Computed values

Hf2Ta2O9 [Amm2], temperature: 300, grain: 20; hybrid DFT (HSE06); HSE06 lattice thermal conductivity κ_lat in the c direction at 300 K from the phonon Boltzmann equation: 15.37 W m⁻¹ K⁻¹